Task: estimate the r2SCAN+rVV10 result for P3221 SiO2(01-11) on Pm-3m RbAu(110).
Answer: shortest interatomic distance across the interface 2.32 Å

Task: estimate the r2SCAN+rVV10 result for molybdenum dioxide (100) [P42/mnm] deposited on chromia(01-12) [R-3c].
Answer: shortest interatomic distance across the interface 1.89 Å and interface dipole (ID) 2.26 eV

Task: estimate the r2SCAN+rVV10 result for trinickel phosphide (110) [I-4] deposited on zinc fluoride (110) [P42/mnm].
Answer: shortest interatomic distance across the interface 2.05 Å and interface dipole (ID) -0.79 eV

Q: What does r2SCAN+rVV10 give for titanium digermanide (010) [Fddd] deposited on barium hydride chloride (001) [P4/nmm]?
A: The shortest interatomic distance across the interface is 2.61 Å and the interface dipole (ID) is 0.76 eV.

Q: What does r2SCAN+rVV10 give for strontium dialuminate (001) [C2/c] deposited on Th3Sb4(110) [I-43d]?
A: The shortest interatomic distance across the interface is 2.16 Å and the interface dipole (ID) is -0.722 eV.

Task: estimate the r2SCAN+rVV10 result for Pm-3m FeNi3(110) on Ia-3 Lu2O3(110).
Answer: shortest interatomic distance across the interface 1.87 Å and interface dipole (ID) 2.05 eV

Task: estimate the r2SCAN+rVV10 result for niobium nitride (100) [Fm-3m] deposited on In4Sn3O12(01-1) [P-1].
Answer: shortest interatomic distance across the interface 1.94 Å and interface dipole (ID) -1.90 eV

Task: estimate the r2SCAN+rVV10 result for lanthanum(110) [Fm-3m] deposited on lanthanum aluminate (110) [Pm-3m].
Answer: shortest interatomic distance across the interface 2.54 Å and interface dipole (ID) -0.0644 eV

Q: What does r2SCAN+rVV10 give for zirconium dihydride (101) [I4/mmm] deposited on ScAl3C3(0001) [P63/mmc], fit 2?
A: The shortest interatomic distance across the interface is 2.30 Å and the interface dipole (ID) is 1.77 eV.

Task: estimate the r2SCAN+rVV10 result for copper(I) chloride (100) [F-43m] deposited on carbon(100) [Fd-3m].
Answer: shortest interatomic distance across the interface 1.82 Å

Task: estimate the r2SCAN+rVV10 result for erbium(0001) [P63/mmc] deposited on zinc tin antimonide (101) [I-42d].
Answer: shortest interatomic distance across the interface 2.81 Å and interface dipole (ID) -1.03 eV

Q: What does r2SCAN+rVV10 give for tantalum diboride (10-12) [P6/mmm] deposited on Cu2MgSiSe4(010) [Pmn21]?
A: The shortest interatomic distance across the interface is 2.08 Å and the interface dipole (ID) is -0.39 eV.

Task: estimate the r2SCAN+rVV10 result for P63/mmc Sm(0001) on R-3m Ca2AsI(10-14).
Answer: shortest interatomic distance across the interface 3.10 Å and interface dipole (ID) 0.93 eV

Task: estimate the r2SCAN+rVV10 result for zirconium disilicide (001) [Cmcm] deposited on tellurium trioxide (11-20) [R-3c].
Answer: shortest interatomic distance across the interface 1.64 Å and interface dipole (ID) -2.15 eV

Task: estimate the r2SCAN+rVV10 result for niobium nitride (100) [Fm-3m] deposited on IGZO(11-20) [R3m].
Answer: shortest interatomic distance across the interface 2.03 Å and interface dipole (ID) -0.906 eV

Task: estimate the r2SCAN+rVV10 result for titanium trialuminide (101) [I4/mmm] deposited on ZnO2H2(001) [P212121].
Answer: shortest interatomic distance across the interface 1.86 Å and interface dipole (ID) -0.0164 eV

Task: estimate the r2SCAN+rVV10 result for zinc antimonate (101) [P42/mnm] deposited on silica(10-10) [P3221].
Answer: shortest interatomic distance across the interface 1.61 Å

Task: estimate the r2SCAN+rVV10 result for NbIr(101) [P4/mmm] deposited on Ca4Bi2O(001) [I4/mmm].
Answer: shortest interatomic distance across the interface 2.86 Å and interface dipole (ID) 0.93 eV

Q: What does r2SCAN+rVV10 give for P213 CoSi(100) on P63mc CdS(11-20)?
A: The shortest interatomic distance across the interface is 2.23 Å and the interface dipole (ID) is -0.25 eV.

Task: estimate the r2SCAN+rVV10 result for niobium nitride (100) [Fm-3m] deposited on AlGaAs2(112) [P-4m2] [zincblende (110)].
Answer: shortest interatomic distance across the interface 2.68 Å and interface dipole (ID) -1.78 eV

Q: What does r2SCAN+rVV10 give for Pm-3m LaAlO3(110) on Pn-3m SiC2N4(110)?
A: The shortest interatomic distance across the interface is 1.61 Å and the interface dipole (ID) is 0.07 eV.

Q: What does r2SCAN+rVV10 give for Pm-3m HoTl(100) on Fm-3m LiF(100)?
A: The shortest interatomic distance across the interface is 2.28 Å and the interface dipole (ID) is 2.25 eV.

Task: estimate the r2SCAN+rVV10 result for P6/mmm LaCu2(10-10) on P42/mnm GeO2(100).
Answer: shortest interatomic distance across the interface 2.39 Å and interface dipole (ID) -2.39 eV

Task: estimate the r2SCAN+rVV10 result for Ni2In3(0001) [P-3m1] deposited on tungsten disulfide (0001) [P63/mmc].
Answer: shortest interatomic distance across the interface 2.86 Å and interface dipole (ID) -0.22 eV